First-principles data

Crystal & Space group & System & Theory & Remark & Result \\
\hline
BeLi$_2$S$_2$ & Ibam, #72 & - & r2SCAN meta-GGA & - & ε$_∞$ (isotropic average) 4.330; orientationally averaged refractive index in the long-wavelength limit 2.081 \\
PaPdLiTe$_3$ & P2$_1$/m, #11 & - & r2SCAN+rVV10 & - & ratio of bulk modulus to shear modulus 1.72; v$_l$ 2.75 km s⁻¹; v$_t$ 1.57 km s⁻¹; mean sound speed 1.75 km s⁻¹; Debye temp. 176 K; minimum lattice thermal conductivity 0.38 W m⁻¹ K⁻¹ \\
Ca2Mg2Cu & Cmc21 & - & r2SCAN meta-GGA & - & volume per atom 26.0 Å³/atom \\
Sn$_5$Pt$_5$Ta$_4$ & I-4, #82 & 119Sn Mössbauer spectroscopy & r2SCAN meta-GGA & - & ⟨δ⟩ relative to CaSnO$_3$ or SnO$_2$ 1.50 mm/s \\
Al$_3$NiZr$_2$ & R-3m, #166 & - & r2SCAN meta-GGA & - & CIELAB lightness 75; a* value 4; b* 0.00; CIELAB chroma C* 4 \\
C$_{12}$H$_8$CoN$_4$O$_2$ & P2$_1$/c, #14 & - & r2SCAN+rVV10 & - & shear modulus of elasticity 13.6 GPa; modulus of elasticity in tension 34.8 GPa; Poisson coefficient 0.28; mass density 1.80 g/cm3; bulk modulus (K) 14.1 GPa; universal elastic anisotropy (A$_U$) 10 \\
CuPd$_9$Cr$_2$ & P4/mmm, #123 & - & r2SCAN meta-GGA & - & main component V$_{zz}$ of the EFG tensor at Cr 0.54 ×10²¹ V/m²; electric field gradient asymmetry η at the chromium nucleus 0.00; magnitude of e²qQ/h at the Cr site 1.95 MHz; highest Cr NQR frequency 0.975 MHz; main component V$_{zz}$ of the EFG tensor at Cu 0.32 ×10²¹ V/m²; electric field gradient asymmetry η at the copper nucleus 0.00 \\
Bi$_2$ThLi$_2$ & P-3m1, #164 & - & r2SCAN meta-GGA & - & average electron effective mass 0.46 m₀ \\
Ti$_5$BSb$_3$ & P6$_3$/mcm, #193 & - & r2SCAN meta-GGA & - & CIELAB lightness 75; a* value 4; b* 2; CIELAB chroma C* 4 \\
L21 InCu$_2$Gd & - & - & r2SCAN meta-GGA & metallic, and in good metals electrons carry most of the heat & ratio of bulk modulus to shear modulus 2.29; v$_l$ 4.00 km s⁻¹; v$_t$ 2.10 km s⁻¹; mean sound speed 2.35 km s⁻¹; Debye temp. 266 K; minimum lattice thermal conductivity 0.66 W m⁻¹ K⁻¹ \\
AlSiAsTe & F-43m, #216 & - & HSE06 hybrid DFT & - & calculated minimum vertical gap between the valence and conduction bands 2.38 eV; calculated SOC-corrected band gap 2.29 eV; mass density 2.24 g/cm3; energy above the lowest-energy combination of other phases 204 meV per atom \\
ZrO$_2$ & Pca2$_1$, #29 & point defect Mg$_\text{Zr}$, under the most favorable growth conditions for the defect & r2SCAN with HSE06 band edges & further charges may be stable & charge-state 0 formation energy (E$_F$ at the VB maximum) 3.02 eV; charge-state -1 formation energy (E$_F$ at the VB maximum) 4.46 eV; charge-state -2 formation energy (E$_F$ at the VB maximum) 5.59 eV \\
half-Heusler RuVSb & - & - & r2SCAN + spin-orbit coupling & The undoped crystal's own electrons and holes change the coefficient by 10 μV/K or more up to 10¹⁹ per cm³ at 600 K and up to 10²⁰ at 900 K, and the second set's often at heavier doping and lower temperature too. Those values, of which some even have their sign reversed, hang on the gap, and on giving electrons and holes the same relaxation time. HSE06 gives these bands a gap of 1.05 eV & intrinsic conductivity normalised by the relaxation time τ at 300 K 0.0012 ×10¹⁸ per Ω m s; intrinsic conductivity normalised by the relaxation time τ at 600 K 0.22 ×10¹⁸ per Ω m s; intrinsic conductivity normalised by the relaxation time τ at 900 K 1.8 ×10¹⁸ per Ω m s \\
Fm-3m CaS(100) on C2/m Gd3BiO3(100) & - & - & r2SCAN+rVV10 & - & work of separation per unit area 0.795 J/m²; smallest cross-interface atomic separation 2.36 Å; interface dipole -0.455 eV \\
HfNpNa$_2$N$_4$ & P2/m, #10 & - & r2SCAN meta-GGA & - & average electron effective mass 3.70 m₀ \\
Sc$_4$N$_2$Te$_3$ & Pnma, #62 & - & r2SCAN+rVV10 & - & volume per atom 22.4 Å³/atom \\